Simulation summary

[PET-MAD-S 1.6 (machine-learned potential)] PtZn3 [No. 194]: unit cell volume (Z = 2) = 112.2 Å³
[PBE+U] CdNi2Zn7O10 [No. 156]: unit cell volume = 253.0 Å³, number of atoms in the cell = 20, volume per atom = 12.65 Å³
[r2SCAN+D4] CuKrBr [No. 129]: unit-cell volume = 176.2 Å³, number of formula units Z = 2
[revPBE+D3] Zn3In2S6 [No. 156]: volume of the conventional unit cell (11 atoms) = 231.3 Å³
[GGA-PBEsol] Cd2Pb2Sb3P [No. 5]: unit cell volume (16 atoms) = 530.7 Å³, volume per atom = 33.17 Å³
[GGA-PBE] EuGdCuTe3 [No. 63]: unit cell volume = 714.7 Å³, number of formula units Z = 4, volume per atom = 29.78 Å³
[HISS] HfAl2 [No. 191]: cell volume V (Z = 1) = 52.17 Å³
[r2SCAN meta-GGA] NiHf2N2 [No. 139]: unit cell volume (10 atoms) = 116.7 Å³